formula & symmetry & functional & result \\
\hline
FeCoPt3Ni4 & Cm & PBEsol & unit cell volume (18 atoms) 219.5 Å³; volume per atom 12.19 Å³ \\
Ti$_3$NbPdPt & I4/mmm & GAM & unit cell volume (Z = 4) 396.2 Å³ \\
TiNiSi$_2$ & Cmcm & r2SCAN & unit cell volume (Z = 4) 216.6 Å³ \\
Ba$_4$CaPa$_3$O$_{12}$ & Im$\bar{3}$m & r2SCAN & unit cell volume (40 atoms) 699.2 Å³; volume per atom 17.48 Å³ \\
BiO(IO$_3$) & Pca2$_1$ & vdW-DF2 & unit cell volume (Z = 4) 394.3 Å³; volume per atom 16.43 Å³ \\
Au2SiTe3 & Cmc21 & HSE06 & unit cell volume (24 atoms) 867.8 Å³; volume per atom 36.16 Å³ \\
Y2TaS5 & P-3 & r²SCAN+rVV10 & unit cell volume 1495 Å³; number of formula units Z 8; volume per atom 23.36 Å³ \\
Sr$_4$MgTe$_5$ & R$\bar{3}$m & r2SCAN & unit cell volume (hexagonal axes) 1058 Å³; number of formula units Z 3 \\
hexagonal WSi$_2$ & P6$_2$22 & PET-MAD-S 1.6 (machine-learned potential) & unit cell volume 119.4 Å³; number of atoms in the cell 9; volume per atom 13.26 Å³ \\
ordered In$_{0.5}$Al$_{0.25}$Ga$_{0.25}$Sb$_{0.25}$As$_{0.75}$ & Cm & SevenNet-0+D3(BJ) (machine-learned potential) & unit cell volume 432.4 Å³; number of atoms in the cell 16; volume per atom 27.02 Å³ \\
Rb$_2$OsF$_6$ & Fm$\bar{3}$m & r2SCAN & unit cell volume (36 atoms) 635.5 Å³; volume per atom 17.65 Å³ \\
LuFe$_6$Sn$_6$ & P6/mmm & r2SCAN & unit cell volume 225.2 Å³; number of atoms in the cell 13 \\
Ag$_2$SiS$_3$ & P2$_1$/c & r2SCAN & unit cell volume 515.3 Å³; number of atoms in the cell 24 \\
HfTiZr$_2$S$_8$ & C222 & MACE-MPA-0 (machine-learned potential) & unit cell volume 552.7 Å³; number of formula units Z 2; volume per atom 23.03 Å³ \\
Li$_2$UN$_2$ & I4$_1$/amd & PBE & unit cell volume 230.2 Å³; number of atoms in the cell 20; volume per atom 11.51 Å³ \\
epsilon-Au$_3$In & - & r²SCAN+SOC & unit cell volume 145.9 Å³; number of atoms in the cell 8; volume per atom 18.23 Å³ \\
SrPtCu$_4$ & P$\bar{6}$m2 & PBEsol & unit cell volume 95.89 Å³; number of atoms in the cell 6; volume per atom 15.98 Å³ \\
ordered ZnS$_{0.5}$Se$_{0.5}$ & P$\bar{4}$m2 & Stillinger-Weber (force field) & unit cell volume 170.8 Å³; number of atoms in the cell 8 \\
IrPb & P6$_3$/mmc & SCAN+rVV10 & unit cell volume 81.47 Å³; number of formula units Z 2; volume per atom 20.37 Å³ \\
Zr$_2$C & P$\bar{3}$m1 & r2SCAN & unit cell volume 52.37 Å³; number of formula units Z 1; volume per atom 17.46 Å³ \\
ZrTaW & Imma & PET-OMAD-S (machine-learned potential) & unit cell volume (Z = 4) 226.8 Å³ \\
CdZnS$_2$ & P$\bar{4}$m2 & r2SCAN & unit cell volume 178.6 Å³; number of formula units Z 2 \\
Cs$_2$S & Fm$\bar{3}$m & r²SCAN+rVV10 & unit cell volume (12 atoms) 525.8 Å³ \\
TaZrC2 & R3m & HSE06 & unit cell volume (hexagonal axes) 145.7 Å³; number of atoms in the cell 12; volume per atom 12.14 Å³ \\